Computed values

* orthorhombic Ba2AgSi3 (space group Fddd), Ag vacancy defect, Δμ at the growth limit of lowest defect ΔHf: r2SCAN with HSE06 band edges formation energy in the 0 charge state with the Fermi level at the valence band maximum 0.52 eV, formation energy in the -1 charge state with the Fermi level at the valence band maximum 0.52 eV
* orthorhombic ZrTi (space group Pmma): r2SCAN intraband plasma frequency 3.79 eV, Fermi velocity vF (rms) 3.58 ×10⁵ m/s, ρλ 13.2 ×10⁻¹⁶ Ω m², minimum plasma frequency 3.73 eV, ħω_p (max) 3.90 eV, ρλ product along the best axis 12.6 ×10⁻¹⁶ Ω m²
* rock-salt ScSe: r2SCAN G-modulus 45 GPa, E-modulus 115 GPa
* TlPbCrCl6 (space group P312): r2SCAN+U+rVV10 heat of formation -1.30 eV atom⁻¹
* Li2SeI6 (space group R-3): HSE06 theoretical smallest valence-to-conduction band separation at the same k-point 2.31 eV, theoretical Eg (with SOC) 1.97 eV, theoretical minimum direct band gap with spin-orbit coupling 2.03 eV
* LaAu4Si2 (space group Cmmm): r2SCAN electric field gradient Vzz at La -3.53 ×10²¹ V/m², EFG asymmetry parameter η at the La site 0.54, La NQCC (absolute value) 17.6 MHz, highest La NQR frequency 3.65 MHz, electric field gradient Vzz at Si 1.45 ×10²¹ V/m², EFG asymmetry parameter η at the Si site 0.12
* monoclinic Cu2In2SeS3 (space group C2), Cu vacancy defect, Δμ at the growth limit of lowest defect ΔHf: r2SCAN with HSE06 band edges formation energy in the 0 charge state with the Fermi level at the valence band maximum 0.78 eV, formation energy in the -1 charge state with the Fermi level at the valence band maximum 0.83 eV
* monoclinic C6H2N3Cl3 (space group P2_1): r2SCAN+rVV10 shifted to the HSE06 gap photon energy hν at the 1 per micron onset of direct absorption 4.24 eV, theoretical onset energy in excess of the band gap Eg 0.16 eV, photon energy hν at the 10 per micron onset of direct absorption 4.35 eV, linear absorption coefficient (direct transitions, 589 nm) 0.00 per μm, theoretical maximum power conversion efficiency of a 0.5 μm thick solar cell from direct absorption 0.0 %